Calculated properties

Q: What does r2SCAN+rVV10 give for Bi<sub>2</sub>FeGd<sub>6</sub> (space group P-62m, hexagonal)?
A: The imaginary part of the interband dielectric function at 0.5 eV is 22, the imaginary part of the interband dielectric function at 0.75 eV is 21, the imaginary part of the interband dielectric function at 1 eV is 25, the imaginary part of the interband dielectric function at 1.25 eV is 21, the imaginary part of the interband dielectric function at 1.5 eV is 18 and the imaginary part of the interband dielectric function at 2 eV is 13.

Q: What does r2SCAN meta-GGA give for Ga<sub>2</sub>IrY (space group Cmcm, orthorhombic)?
A: The imaginary part of the interband dielectric function at 0.5 eV is 32, the imaginary part of the interband dielectric function at 0.75 eV is 28, the imaginary part of the interband dielectric function at 1 eV is 25, the imaginary part of the interband dielectric function at 1.25 eV is 25, the imaginary part of the interband dielectric function at 1.5 eV is 19 and the imaginary part of the interband dielectric function at 2 eV is 20.